DFT results

Q: What does r2SCAN+rVV10 give for the (01-15) facet of TlCu3In6GeTe13 (R3, no. 146) (remark: may be polar)?
A: The γ_surf is 0.48 J/m^2.

Task: estimate the PET-OMat-S (machine-learned potential) result for the (010) facet of LaNi2Zn5 (Immm, no. 71) (10.8 Å thin film).
Answer: γ_surf 1.03 J/m^2

Q: What does DFT (PBEsol) give for the (111) facet of Zr3O (Cmc2_1, no. 36)?
A: The γ_surf is 1.92 J/m^2.

Q: What does r2SCAN meta-GGA give for the (101) surface of Y5Mg4Pd (P4/mmm) (ending in YMg over YMg and YPd)?
A: The γ_surf is 1.11 J/m^2.

Task: estimate the r2SCAN meta-GGA result for the (103) facet of Ag5In12Sn (I422, no. 97).
Answer: γ_surf 0.52 J/m^2

Q: What does r2SCAN meta-GGA give for the (10-2) facet of Y4Ni3Zn (Pm, no. 6) (non-spin-polarized)?
A: The γ_surf is 1.18 J/m^2.

Q: What does r2SCAN+rVV10 give for the (001) facet of Sc18Sn4N17 (P4/mmm, no. 123)?
A: The γ_surf is 0.33 J/m^2.

Task: estimate the r2SCAN meta-GGA result for the (110) facet of MgNiTa4O12 (Cmmm, no. 65).
Answer: γ_surf 1.33 J/m^2

Task: estimate the r2SCAN meta-GGA result for the (310) surface of Lu2Hf4Ga3C3 (Cmcm).
Answer: γ_surf 1.79 J/m^2

Q: What does r2SCAN meta-GGA give for the (001) facet of phase Egg (AlSiO3(OH)) (outermost layer O, subsurface SiH)?
A: The γ_surf is 1.58 J/m^2.

Task: estimate the r2SCAN meta-GGA result for the (100) facet of NdRh2P2 (P4/nmm, no. 129) (outermost layer NdRh2P2, subsurface NdRh2P2).
Answer: γ_surf 1.12 J/m^2

Task: estimate the DFT-LDA result for the (010) facet of In2HfSiO7 (Cm, no. 8) (13.2 Å thin film) (remark: doubtful: it includes the strain energy of another functional's geometry).
Answer: γ_surf 1.22 J/m^2

Q: What does PET-OMAD-S+D3(BJ) (machine-learned potential) give for the (110) facet of CdZnS2 (Pna2_1, no. 33) (10.3 Å thin film)?
A: The γ_surf is 0.96 J/m^2.

Task: estimate the r2SCAN meta-GGA result for the (100) facet of Rb2HfO3 (Cmcm, no. 63).
Answer: γ_surf 0.45 J/m^2

Task: estimate the r2SCAN meta-GGA result for the (001) facet of ZrRhP (Pnma, no. 62) (outermost layer Rh, subsurface P).
Answer: γ_surf 1.97 J/m^2

Q: What does r2SCAN meta-GGA give for the (102) facet of BaMg4Si3 (P4/mmm, no. 123)?
A: The γ_surf is 0.76 J/m^2.

Q: What does r2SCAN meta-GGA give for the (121) facet of RbCO2N4 (P-1, no. 2)?
A: The γ_surf is 0.12 J/m^2.

Task: estimate the DFT-LDA result for the (010) facet of PbCd2SeTe2 (Cm, no. 8) (4.5 Å thin film) (remark: doubtful: it includes the strain energy of another functional's geometry).
Answer: γ_surf 0.29 J/m^2

Q: What does r2SCAN meta-GGA give for the (100) facet of WIr2 (Pnma, no. 62)?
A: The γ_surf is 3.30 J/m^2.

Task: estimate the DFT (PBEsol) result for the (010) facet of CoPt3Ni2 (Cmmm, no. 65) (17.0 Å thin film).
Answer: γ_surf 2.54 J/m^2

Task: estimate the GAM result for the (11-20) facet of SrNiCuSi (P-6m2, no. 187) (4.0 Å thin film) (remark: doubtful: it includes the strain energy of another functional's geometry).
Answer: γ_surf 0.98 J/m^2

Q: What does r2SCAN meta-GGA give for the (110) facet of Cr2GeN (Cmcm, no. 63)?
A: The γ_surf is 1.00 J/m^2.

Task: estimate the vdW-DF result for the (100) facet of LaVNiP2 (I-4m2, no. 119) (7.6 Å thin film) (remark: doubtful: it includes the strain energy of another functional's geometry).
Answer: γ_surf 1.25 J/m^2

Task: estimate the r2SCAN meta-GGA result for the (001) facet of ScTa2C3 (Immm, no. 71).
Answer: γ_surf 1.57 J/m^2